First-principles data

formula	space group	theory	result
Fe2NaO4Rb	C2221	PBE	unit cell volume (32 atoms) 512.0 Å³; volume per atom 16.00 Å³
LiSbTe2	R-3m	PBEsol	unit cell volume (hexagonal axes) 328.4 Å³; number of atoms in the cell 12